First-principles data

PBE gives 4H-zinc sulfide a harmonic mean of the directional hole effective masses of 0.399 m_0. Measurements on ZnS (phase not stated) find a hole mass of 0.57 m_e (weighted average). r2SCAN predicts that tetragonal Rb2ZrS2Cl2 (#139) has a calculated E_g of 0.59 eV.